Simulation summary

Calculations on niobium(IV) chloride (C2/m) (at a temperature of 300 K) with r2SCAN+rVV10 yield a median mean free path of heat-carrying phonons of 12 nm, a median vg (heat carriers) of 2.3 km/s and a median lifetime of the phonons responsible for heat conduction of 4.8 ps.
With r2SCAN+rVV10 shifted to the HSE06 gap, we obtain for Rb₂PbPuS₄ (P2/m) a calculated onset energy in excess of the band gap Eg of 0.35 eV, a direct-transition absorption onset at α = 10 × 10⁴ cm⁻¹ of 1.82 eV, a direct optical absorption coefficient α at λ = 589 nm of 4.6 per μm and an ideal PCE at 0.5 μm absorber thickness (direct transitions only) of 22.6 %.
Calculations on LaMn₄P₁₂ (Im3̄) with DFT-r2SCAN yield a Js of 0.23 T and a spin polarization ratio at the Fermi level of -98 %.
Calculations on NaMgBr₃ (P6̄c2) with r2SCAN + spin-orbit coupling yield a valence-band spin splitting of 0.00 meV and a conduction band spin-splitting energy of 0.00 meV.
Calculations on Pnma MoO₃ (100) grown on F4̄3m BP (110) with r2SCAN+rVV10 yield a work per unit area to separate the interface into two free surfaces of 1.01 J m⁻², a shortest nearest-neighbor distance across the interface of 1.38 angstrom and an interface dipole of 1.06 eV.
With r2SCAN+rVV10, we obtain for LaPoI (Pmmn) a Vzz(La) of 2.91 ×10²¹ V/m², a La quadrupolar asymmetry parameter ηQ of 0.80, an unsigned quadrupole coupling constant (QCC) of La of 14.5 MHz, a highest La NQR frequency of 2.90 MHz, a Vzz(Po) of 2.94 ×10²¹ V/m² and a Po quadrupolar asymmetry parameter ηQ of 0.23.
With r2SCAN+D3(BJ)-ATM, we obtain for a Ti_{Sc} center (14-fold site) in Mg₄Sc₃Ag (P4/mmm) (1 out of 12) (remark: doubtful: the cells may be in different spin or electronic states, so their differences needn't come from the stated change) a density of states within about 0.4 eV of the Fermi energy of 0.682 states/eV per atom.
Calculations on ZnInMoO4 (Imma) with r2SCAN+U (remark: without LO-TO splitting) yield a top zone-centre optical mode of 610 cm^-1.
With DFT-r2SCAN, we obtain for NbSBr (F-43m) a formation energy relative to the convex hull of 14 meV/atom, an E_coh per atom of 4.83 eV atom⁻¹ and a volumetric mass density of 4.93 g/cm3.
Calculations on LuYCr₂O₈ (F222) with r2SCAN+U yield a 300 K effective density of valence-band states NV of 3.5e+20 per cm³, a separation of the two highest valence bands in the VBM spin channel of 0.00 eV and an energy separation between the spin-up and spin-down valence-band maxima of 2.09 eV.
Calculations on Cl on Se's site in BiIn2Se4 (P4/nnc) (in the growth that favours it most) with r2SCAN+rVV10 with HSE06 band edges (remark: further charges may be stable) yield an E_form (EF at midgap) of 0.63 eV.
With r2SCAN + spin-orbit coupling, we obtain for TiFe₁₂ (I4/mmm) a magnetocrystalline anisotropy energy per unit volume of -0.18 MJ/m³, a MCA energy of -0.014 meV per magnetic atom and a total spin magnetisation (μ₀M_spin) of 2.13 T.
Calculations on Ba₆Pt₂Au (P3̄1m) with r2SCAN+rVV10 yield a calculated band gap of 0.00 eV.
Calculations on TiCoRhZn (F-43m) with DFT-r2SCAN (remark: metallic, and in good metals electrons carry most of the heat) yield a bulk-to-shear modulus ratio of 2.30, a longitudinal elastic wave velocity (vl) of 5.72 km/s, a transverse acoustic velocity of 3.00 km/s, a mean sound velocity vm of 3.36 km/s, a Debye temperature of 425 K and a minimum lattice thermal conductivity of 1.2 W m⁻¹ K⁻¹.
With r2SCAN with HSE06 band edges, we obtain for a P_{In} center in In₃AlP₄ (P4̄3m) a 0–0 transition energy for hole capture starting from charge state +1 of 1.05 eV, a Franck-Condon shift dFC for capture of a hole by a center of charge +1 of 0.28 eV, a mean phonon energy ħω for hole capture at q = +1 of 34 meV, a lower limit of the Huang-Rhys parameter for hole capture at q = +1 of 8.2, a classical hole capture barrier from the configuration coordinate diagram (initial charge +1) of 0.54 eV and a photoluminescence peak energy for radiative recombination of a valence-band hole with the defect in charge state +1 of 0.77 eV.
With DFT-PBEsol, we obtain for Mg₂LaZn₄ (I4/mmm) a frequency of the lowest Γ-point optical mode (negative values denote imaginary frequencies) of 60.50 cm^-1.
Calculations on SiCl4 (I-43m) (at 1.5 GPa) with PBEsol+D3(BJ) yield a calculated minimum direct band gap of 6.072 eV.
With r2SCAN+rVV10, we obtain for SrSn₂O₃ (Pcca) a Vzz(Sr) of -9.77 ×10²¹ V/m², a Sr quadrupolar asymmetry parameter ηQ of 0.22, an unsigned quadrupole coupling constant (QCC) of Sr of 72.1 MHz, a highest Sr NQR frequency of 12.0 MHz, a Vzz(Sn) of -23.0 ×10²¹ V/m² and a Sn quadrupolar asymmetry parameter ηQ of 0.31.
With rVV10, we obtain for C₆H₄N₂O₄ (P2₁/c) (at p = 4.5 GPa) a me* of 2.71 m₀.
With DFT-r2SCAN, we obtain for TaNiPd (Cmcm) a bulk modulus B of 225 GPa.
Calculations on vanadium(II) selenide (P6₃/mmc) with DFT-HSE06 (remark: not the ground state; doubtful) yield a calculated band gap of 1.17 eV.
With DFT-r2SCAN, we obtain for A15 Mo₃Os an interband part of Im ε(ω) at a photon energy of 0.5 eV of 188, an interband part of Im ε(ω) at a photon energy of 0.75 eV of 131, an interband part of Im ε(ω) at a photon energy of 1 eV of 64, an interband part of Im ε(ω) at a photon energy of 1.25 eV of 50, an interband part of Im ε(ω) at a photon energy of 1.5 eV of 43 and an interband part of Im ε(ω) at a photon energy of 2 eV of 35.
Calculations on a Gaᵢ center in wurtzite gallium monophosphide with DFT-HSE06 (remark: further charges may be stable) yield a charge-state transition level (+/0) referenced to the VBM of 2.14 eV and a charge-state transition level (+/0) under the CBM of 0.02 eV.
With r2SCAN+rVV10, we obtain for P4/mmm MnGa (001) grown on Pnma YScO₃ (100) (remark: this method failed a lab check: work of separation) a work per unit area to separate the interface into two free surfaces of 1.76 J m⁻².